First-principles data

According to DFT (r2SCAN), Y$_{6}$IrZn$_{5}$ in Cmmm has a real part of the dielectric constant at a wavelength of 633 nm of 1.2 and an imaginary dielectric function ε$_{2}$(633 nm) of 15. At the AFQMC level, SrMgCdH6 in P312 shows a cohesive energy of the solid of 2.226 eV atom⁻¹. According to DFT (r2SCAN), VIr$_{7}$ in Fm-3m has a partial DOS of V 3d states at E$_{F}$ per eV and V atom of 1.00 and a partial DOS of Ir 5d states at E$_{F}$ per eV and Ir atom of 0.56. According to r2SCAN+D3(BJ), a nanosheet of Hf$_{2}$SnS$_{6}$ in P-31m (3 layers) has a cleavage energy of 0.32 J m-2. According to hybrid DFT (HSE06), CaCu$_{2}$F$_{11}$ in I4/mcm has a max abs(m) in F atomic spheres of 0.50 μB and a max abs(m) in Cu atomic spheres of 0.29 μB. According to r2SCAN+rVV10, C$_{10}$H$_{10}$Br$_{2}$N$_{2}$Pd in C2/m (remark: doubtful) has an average electron effective mass of 1.44 m_0. At the r2SCAN+rVV10 level, K$_{5}$O$_{2}$I in Cmcm shows a formation energy relative to the convex hull of 87 meV atom⁻¹, a cohesive energy of the solid of 2.74 eV atom⁻¹, a density of 2.48 g/cc and a formation enthalpy with spin-orbit coupling of -1.265 eV atom⁻¹. At the r2SCAN+rVV10 level, La$_{4}$BiTe$_{3}$ in I4/mmm shows a formation energy per atom of -1.72 eV atom⁻¹. At the hybrid DFT (HSE06) level, SnNTe in P2$_{1}$/c shows a calculated min. direct gap of 0.92 eV, a calculated band-gap energy (incl. SOC) of 0.77 eV and a calculated direct band gap with SOC of 0.77 eV. At the r2SCAN+rVV10 level, InMnAg2Se4 in I-4, tetragonal shows an EFG tensor eigenvalue V$_{zz}$ for Mn of -0.17 ×10²¹ V/m², a manganese electric field gradient (EFG) asymmetry parameter of 0.00, a magnitude of the Mn quadrupole coupling constant of 1.35 MHz, a highest zero-field quadrupole resonance frequency of the Mn nuclei of 0.405 MHz, an EFG tensor eigenvalue V$_{zz}$ for In of -0.49 ×10²¹ V/m² and an indium electric field gradient (EFG) asymmetry parameter of 0.00. According to DFT (r2SCAN), HfTi$_{2}$Sb in Cmcm has a current spin polarization P (majority minus minority) of 0.00 %, a lowest intraband plasma frequency over all polarization directions of 1.71 eV, a largest plasma energy ħω_p along any direction of 3.57 eV, a resistivity scaling figure of merit ρ$_{0}$ × λ of 22.2 10⁻¹⁶ Ω m², a minimum ρλ over the transport axes of 16.7 10⁻¹⁶ Ω m² and a (ρλ)_max (worst axis) of 58.8 10⁻¹⁶ Ω m². According to DFT (r2SCAN), Y$_{5}$ZrZn$_{4}$ in P4/mmm has a ρλ product along the least favorable axis of 29.8 ×10⁻¹⁶ Ω m².